DFT results

[r²SCAN, with a core hole] LaNiGe (space group I4₁md), element: Ni: mean Ni 2p3/2 core-level binding energy from core-hole calculations = 852.19 eV, maximum Ni 2p3/2 BE difference between sites = 0.00 eV